Simulation summary

Na3Mg2Zr8Cd3N4 (space group P-6m2); r²SCAN; total magnetic moment: 0.00 μB per formula unit
hafnium manganese silicide (HfMn4Si3) (space group Cmcm); r²SCAN; total magnetic moment: 0.00 μB per formula unit
GeSi2O6 (space group I-42m); r²SCAN; total magnetic moment: 0.00 μB per formula unit
LuPdGa (space group Pnma); r²SCAN; total magnetic moment: 0.00 μB per formula unit